DFT results

Q: What does r2SCAN give for Ca5ZnO6 (space group C2/m)?
A: The specific isochoric heat capacity cv at T = 298 K is 0.696 kJ/(kg K).

Task: estimate the r2SCAN result for BaGa2SiS6 (space group P1, No. 1).
Answer: specific isochoric heat capacity cv at T = 298 K 0.439 kJ/(kg K)

Task: estimate the r2SCAN+rVV10 result for C3H5NS2 (space group P-1, No. 2).
Answer: specific isochoric heat capacity cv at T = 298 K 0.921 kJ/(kg K)

Task: estimate the r2SCAN result for ScZr3F15 (space group R-3c).
Answer: specific isochoric heat capacity cv at T = 298 K 0.648 kJ/(kg K)

Task: estimate the r2SCAN result for BaZn2(BO3)2 (space group P212121, No. 19).
Answer: specific isochoric heat capacity cv at T = 298 K 0.480 kJ/(kg K)

Q: What does r2SCAN give for SrBe2N2 (space group I4/mcm, No. 140)?
A: The specific isochoric heat capacity cv at T = 298 K is 0.580 kJ/(kg K).

Task: estimate the r2SCAN+rVV10 result for Al2SbAs (space group I-42d, No. 122).
Answer: specific isochoric heat capacity cv at T = 298 K 0.356 kJ/(kg K)

Q: What does r2SCAN+U give for BaW2O6 (space group C2/m, No. 12)?
A: The specific isochoric heat capacity cv at T = 298 K is 0.285 kJ/(kg K).

Q: What does r2SCAN give for GaCr3TiSe8 (space group R3m, No. 160)?
A: The specific isochoric heat capacity cv at T = 298 K is 0.334 kJ/(kg K).

Q: What does r2SCAN give for KH2PO3S (space group Cm, No. 8)?
A: The specific isochoric heat capacity cv at T = 298 K is 0.771 kJ/(kg K).

Q: What does r2SCAN give for ringwoodite (dimagnesium silicate)?
A: The specific isochoric heat capacity cv at T = 298 K is 0.810 kJ/(kg K).